1. Mg2Pd6Au (P4_2/mnm): r2SCAN average Bader charge of Mg 1.62 e, average Bader charge of Pd -0.44 e, average Bader charge of Au -0.62 e
2. Ta11Al4 (P2/m): r2SCAN average Bader charge of Ta 0.03 e, average Bader charge of Al -0.07 e
3. nickel monoaluminide (NiAl) (C2/m): r2SCAN average Bader charge of Ni -1.81 e, average Bader charge of Al 1.81 e
4. Ba3ZnIn (Cmcm): r2SCAN+rVV10 average Bader charge of Ba 0.90 e, average Bader charge of Zn -1.11 e, average Bader charge of In -1.60 e